CsTlCu2O2 in P-4m2, No. 115 (temperature: 300) was studied in Boltzmann equation in the hybrid HSE06, where its avg. phonon linewidth/frequency (300 K, BTE, HSE06) equals 12.96 %.